1. cubic BP(111)B covered by tetragonal Bi2O2Se(112): r²SCAN+rVV10 work of separation (WoS) 1.64 J/m^2, shortest nearest-neighbour distance across the interface 1.36 Å
2. La3Mo4O16F (P-1): r²SCAN shifted to the HSE06 gap n(589 nm, E nearly ⊥ ac) 1.99, n at 589 nm along the indicatrix axis 10° from the crystallographic c axis 2.06, RI at 589 nm (vibration direction 20° from a) 2.07
3. NiBiF5 (No. 15): GGA-PBEsol (remark: not the ground state) largest on-site spin moment 1.668 Bohr magnetons
4. ScRhPdGa (No. 119): r²SCAN density of states at the Fermi energy 0.29 per eV per atom
5. CaPtSn (P-62m): r²SCAN imaginary dielectric function ε2 (interband only) at 0.5 eV 67, imaginary dielectric function ε2 (interband only) at 0.75 eV 26, imaginary dielectric function ε2 (interband only) at 1 eV 28, imaginary dielectric function ε2 (interband only) at 1.25 eV 28, imaginary dielectric function ε2 (interband only) at 1.5 eV 17, imaginary dielectric function ε2 (interband only) at 2 eV 17
6. ordered K0.25Li0.75BO2 (No. 148): r²SCAN average atomic basin volume of potassium from Bader analysis 19.1 Å3, average atomic basin volume of lithium from Bader analysis 3.2 Å3, average atomic basin volume of boron from Bader analysis 1.4 Å3, average atomic basin volume of oxygen from Bader analysis 15.6 Å3
7. TlInS2-III: r²SCAN total magnetic moment per atom 0.0 Bohr magnetons per atom
8. AgMg2InSe4 (No. 121), strontium substitutional on silver (Sr_{Ag}), in the growth limit that most favours this defect: r²SCAN+rVV10 with HSE06 band edges formation energy for EF in the middle of the band gap 1.25 eV
9. WSb2O6 (No. 2), p-type carriers: r²SCAN + spin-orbit coupling thermopower at 600 K for a doping level of 1e+18 cm⁻³ 704 μV/K, thermopower at 600 K for a doping level of 1e+19 cm⁻³ 506 μV/K, thermopower at 600 K for a doping level of 1e+20 cm⁻³ 310 μV/K, thermopower at 600 K for a doping level of 1e+21 cm⁻³ 125 μV/K
10. C2H6P2S6 (P21/c): r²SCAN+rVV10 Vzz at the C nucleus 3.10 ×10²¹ V/m², EFG asymmetry parameter η at the C site 0.03, Vzz at the P nucleus -4.12 ×10²¹ V/m², EFG asymmetry parameter η at the P site 0.28
11. CaSc2O4 (Fd-3m): r²SCAN specific heat at constant volume at 298 K 0.700 J g⁻¹ K⁻¹
12. NiRh3 (No. 139): r²SCAN ε1 at 633 nm -36, optical dielectric constant (imaginary part, 633 nm) 36
13. TaAs2 (No. 12): r²SCAN calculated band-gap energy (incl. SOC) 0.00 eV
14. ZrFe4Pd (No. 216): MACE-MPA-0 (machine-learned potential) bulk modulus B 191 GPa
15. C13H14Br2 (No. 2): r²SCAN + spin-orbit coupling spin splitting ΔEVB 0.00 meV, spin-splitting coefficient αVB 0.00 eV Å, CB spin splitting 0.00 meV, spin-splitting coefficient α for conduction electrons 0.00 eV Å
16. K3Pu2TiS6 (No. 12): r²SCAN VBM-referenced center of mass of the occupied Ti 3d partial DOS -2.35 eV, electron occupation of the 3p subshell per sulfur atom 4.8, VBM-referenced center of mass of the occupied S 3p partial DOS -3.10 eV